Simulation summary

Within the study of adsorption in HSE06 (starting from r2SCAN's structures), the (010) surface of RuIrSn8 (C222) is found to have an adsorption energy E_ads of CH₃ calculated with the HSE06 hybrid functional of 0.60 eV.